First-principles data

Compound & System & Theory & Remark & Vertical defect level above E_v, charge state 0 to -1 [eV] & Unrelaxed charge transition level, energy below E_CBM, 0 → -1 in the 0 geometry [eV] & Vertical defect level above E_v, charge state -1 to -2 [eV] & Unrelaxed charge transition level, energy below E_CBM, -1 → -2 in the -1 geometry [eV] & Vertical defect level above E_v, charge state -2 to -1 [eV] & Unrelaxed charge transition level, energy below E_CBM, -2 → -1 in the -2 geometry [eV] \\
\hline
melt-quenched amorphous Si₃N₄ & platinum at the silicon position, averaged over sites & HSE & this method missed its lab check in oxides; a learned potential made the glass & 2.23 & 1.98 & 2.69 & 1.52 & 0.87 & 3.36 \\